| Compound | Symmetry | Theory | Result |
|---|---|---|---|
| Zr5GeSb2 | I4/mcm | r2SCAN meta-GGA | cell volume V (32 atoms) 679.4 Å³ |
| K2NiO2 (potassium nickel oxide) | I4/mmm | PET-OMat-S (machine-learned potential) | cell volume V (Z = 2) 205.8 Å³; volume per atom 20.58 Å³ |
| Mg2Si (magnesium silicide) | Fm-3m | PET-OMat-S (machine-learned potential) | cell volume V 258.0 Å³; number of formula units Z 4 |
| intermetallic CoAg2Cu2Al5 | Cm | HSE03 | cell volume V (Z = 2) 300.5 Å³ |
| iron pyrite (FeS2) | - | DFT (PBEsol) | cell volume V 152.2 Å³; number of atoms in the cell 12 |
| intermetallic TiTaCu6 | Pmm2 | DFT (PBEsol) | cell volume V (Z = 1) 102.0 Å³; volume per atom 12.75 Å³ |
| Cs5AuI4 (cesium gold iodide) | I4/mmm | PET-OMat-S (machine-learned potential) | cell volume V (20 atoms) 1184 Å³ |
| Co3MoTeO8 | P21212 | r2SCAN+U+rVV10 | cell volume V 319.5 Å³; number of atoms in the cell 26 |
| CsMnCrF6 | P4122 | r2SCAN+U | cell volume V 589.0 Å³; number of formula units Z 4; volume per atom 16.36 Å³ |
| SnGe2Si3N8 | C2 | DFT (PBEsol) | cell volume V 308.1 Å³; number of atoms in the cell 28 |
| Sr3GeN3 | R-3 | r2SCAN meta-GGA | cell volume V (hexagonal axes) 798.5 Å³; number of atoms in the cell 42 |
| Fe4P (iron phosphide) | Pm-3m | MACE-MPA-0 (machine-learned potential) | cell volume V (5 atoms) 68.26 Å³; volume per atom 13.65 Å³ |